Simulation summary

1. Mg4Au2Ga3 (space group P-1): r2SCAN resistivity times mean free path along worst axis 18.8 ×10⁻¹⁶ Ω m²
2. Mg<sub>2</sub>Ti<sub>3</sub>VS<sub>8</sub> (space group No. 8): r2SCAN resistivity times mean free path along worst axis 367 ×10⁻¹⁶ Ω m², spin polarisation of current 100 %
3. LaAu<sub>2</sub>As<sub>2</sub> (space group No. 139): r2SCAN resistivity times mean free path along worst axis 33.4 ×10⁻¹⁶ Ω m²
4. Rb<sub>3</sub>Mn<sub>2</sub>S<sub>4</sub> (space group No. 15): r²SCAN+rVV10 resistivity times mean free path along worst axis 310 ×10⁻¹⁶ Ω m²
5. Ni<sub>12</sub>ZnSi<sub>3</sub> (space group No. 123): r2SCAN resistivity times mean free path along worst axis 28.8 ×10⁻¹⁶ Ω m², spin polarisation of current 17 %
6. Y<sub>2</sub>Fe<sub>2</sub>C<sub>3</sub> (space group No. 12): r2SCAN resistivity times mean free path along worst axis 47.8 ×10⁻¹⁶ Ω m²
7. La<sub>5</sub>Sn<sub>3</sub>Cl (space group No. 193): r2SCAN resistivity times mean free path along worst axis 110 ×10⁻¹⁶ Ω m², spin polarisation of current 93 %
8. Ti3Ru5P4 (space group Pm): r2SCAN resistivity times mean free path along worst axis 102 ×10⁻¹⁶ Ω m²
9. LuAg2 (space group I4/mmm): r2SCAN resistivity times mean free path along worst axis 17.2 ×10⁻¹⁶ Ω m²
10. Ca<sub>3</sub>Pt<sub>3</sub>Ga<sub>8</sub> (space group No. 71): r2SCAN resistivity times mean free path along worst axis 27.8 ×10⁻¹⁶ Ω m²
11. Ta<sub>4</sub>GaP (space group No. 124): r2SCAN resistivity times mean free path along worst axis 27.0 ×10⁻¹⁶ Ω m²
12. TiNb<sub>6</sub>Au (space group No. 38): r2SCAN resistivity times mean free path along worst axis 9.88 ×10⁻¹⁶ Ω m²
13. CoHf<sub>3</sub>S<sub>6</sub> (space group No. 148): r2SCAN resistivity times mean free path along worst axis 124 ×10⁻¹⁶ Ω m², spin polarisation of current -6 %
14. CaAu<sub>6</sub>Sn<sub>2</sub> (space group No. 123): r2SCAN resistivity times mean free path along worst axis 21.6 ×10⁻¹⁶ Ω m²
15. MnPd<sub>4</sub>Pt (space group No. 65): r2SCAN resistivity times mean free path along worst axis 11.6 ×10⁻¹⁶ Ω m², spin polarisation of current 31 %
16. Mo<sub>2</sub>Cr<sub>4</sub>Ge<sub>3</sub>C<sub>3</sub> (space group No. 15): r2SCAN resistivity times mean free path along worst axis 27.9 ×10⁻¹⁶ Ω m²